{"formula": "rhombohedral germanium telluride", "xc": "rVV10", "unit cell volume (hexagonal axes) [Å³]": 176.6, "number of atoms in the cell": 6, "volume per atom [Å³]": 29.44}
{"formula": "ZnAlAsSe", "sg": "R3m", "xc": "HSE06", "unit cell volume (hexagonal axes, 12 atoms) [Å³]": 276.0, "volume per atom [Å³]": 23.00}
{"formula": "LaAu3Al2", "sg": "Cmmm", "xc": "r2SCAN", "unit cell volume [Å³]": 238.7, "number of atoms in the cell": 12, "volume per atom [Å³]": 19.89}
{"formula": "cubic rubidium borohydride", "sg": "F-43m", "xc": "WC", "unit cell volume [Å³]": 317.9, "number of atoms in the cell": 24}
{"formula": "Sr4CaHg", "sg": "P4/mmm", "xc": "HSEsol", "unit cell volume (Z = 1) [Å³]": 265.8}
{"formula": "Y2MnPt9", "sg": "I4/mmm", "xc": "r2SCAN", "remark": "not the ground state", "unit cell volume [Å³]": 792.3, "number of atoms in the cell": 48}
{"formula": "NiAuSn2", "sg": "P63/mmc", "xc": "r2SCAN", "unit cell volume (Z = 2) [Å³]": 158.9, "volume per atom [Å³]": 19.86}
{"formula": "MgZn7Si8Sb4As12", "sg": "P1", "xc": "r2SCANh", "unit cell volume [Å³]": 737.0, "number of formula units Z": 1}
{"formula": "BaLaZn2Ge2", "sg": "P-3m1", "xc": "AM05", "unit cell volume (6 atoms) [Å³]": 146.5}
{"formula": "ScPt2Zn", "sg": "I-4m2", "xc": "SevenNet-0 (machine-learned potential)", "unit cell volume (Z = 2) [Å³]": 128.4}
{"formula": "CaFeRuGe2", "sg": "I-4m2", "xc": "r2SCAN", "unit cell volume [Å³]": 174.0, "number of atoms in the cell": 10, "volume per atom [Å³]": 17.40}
{"formula": "orthorhombic iron ditelluride", "xc": "revPBE+D3", "unit cell volume [Å³]": 121.2, "number of formula units Z": 2}